First-principles data

## RbB₂F₇ in Cm
r²SCAN results
high-frequency dielectric constant: 1.68
lowest optical phonon frequency at Γ: -27 cm-1
highest zone-centre vibrational frequency including the LO shift: 1314 cm-1

## CaZn₂Sb₂ in P-3m1, -1.5% biaxial strain parallel to (0001)
optB86b-vdW results
electronic density of states near the Fermi level (within about 0.2 eV): 0.032 states/eV per atom
elastic strain energy: 3.486 meV/atom
mean in-plane normal stress in the tension-positive convention: -1.573 GPa

## CdPbSnSe₃ in P3m1, lattice parameters set to MgPbSnSe₃ values
LDA results
electronic density of states near the Fermi level (within about 0.2 eV): 0.024 states/eV per atom

## Ti₂O₃F₂·4H₂O in C2/m
r2SCAN+rVV10 results
volumetric mass density: 2.33 g/cc
crystal binding energy relative to isolated atoms: 4.58 eV per atom

## TlCl in Cmcm
HSE06 results
calculated minimum direct band gap: 3.05 eV
expt.: TlCl (Pm-3m): smallest direct gap = 3.42 eV

## V₂H in C2/m
PBE results
net magnetic moment μ: 0.00 Bohr magnetons per atom

## NiAs-type PtSn in P63/mmc
PBEsol results
ρλ figure of merit for basal-plane transport: 8.481 10⁻¹⁶ Ω m²
ρλ figure of merit for c-axis transport: 16.22 10⁻¹⁶ Ω m²

## SrGa₂AsH₂ in Cm
r²SCAN results
average volume per atom: 18.9 Å³/atom